Compound & Symmetry & System & Functional & Remark & Result \\
\hline
LaCo$_4$Sn$_6$ & I$\bar{4}$2m & - & r2SCAN & - & nearest neighbours (Co–Sn) 2.51 Å; nearest neighbours (La–Co) 3.26 Å \\
XeNO$_3$F & P2$_1$/c & - & r²SCAN+rVV10 & - & energy above hull 176 meV/atom; cohesive energy 2.59 eV/atom; density 3.74 g/cm³; formation energy with spin-orbit coupling -0.228 eV/atom \\
Rb3Li(BF4)4 & Pm & - & r2SCAN & - & formation energy -3.21 eV/atom \\
Bi4V2O11 & C2 & - & r2SCAN & - & electron mass (along b) 1.4 m_e; electron mass (along a) 42 m_e \\
K$_2$Li$_2$PtO$_4$ & C2/m & - & PBEsol & - & computed band gap 1.24 eV \\
Sn$_3$Ge$_8$Si & Cm & As$_\text{Ge}$ (site 8 of 8), on 1 of 24 sublattice sites & TM & doubtful: it includes the strain energy of another functional's geometry & substitution energy 0.30 eV \\
Ca$_4$Al$_5$NiO$_{13}$ & P1 & pair in the close arrangement & DD-RSH-CAM & - & computed widest gap near the Fermi level 7.394 eV; computed gap between filled and empty levels 7.394 eV; net spin moment of the cell 6 μB; largest spin moment on one atom 2.441 μB \\
Fe$_5$Pt$_3$ & Cmmm & - & PBEsol & - & plasma energy (carriers by spin, majority) 4.8 eV; states at Fermi level (carriers by spin, majority) 0.21 per eV per atom; electron phonon coupling lambda (carriers by spin, majority) 0.14; transport electron phonon coupling (carriers by spin, majority) 0.12; plasma energy (carriers by spin, minority) 3.0 eV; states at Fermi level (carriers by spin, minority) 0.68 per eV per atom \\
Pd$_6$CuBi & P4/mmm & - & r2SCAN & - & volume 15.7 Å³/atom \\
wurtzite AlP & P63mc & (10-10) surface, ending in AlP over AlP, from the bulk band edges & r2SCAN & - & surface electron affinity 3.58 eV \\
Co2Te3 & R-3 & double counting: fixed, bands: pbesol, kelvin: 600 & PBEsol+DMFT at 600 K with a fixed double counting, paramagnetic & - & paramagnet's gap by DMFT 0.0 eV; mass enhancement by DMFT 1.37; electronic heat capacity coefficient γ by DMFT, per formula unit 11.8 mJ/(mol K²); paramagnet's largest lasting local moment along one axis by DMFT 0.40 μB; largest instantaneous local moment along one axis by DMFT 1.40 μB \\
AgZn4 & Immm & - & r2SCAN & - & shear modulus 23.3 GPa; Young's modulus 64.5 GPa; Poisson ratio 0.39; density 8.28 g/cm³; hydrostatic bulk modulus 91.6 GPa; universal anisotropy index 8.3 \\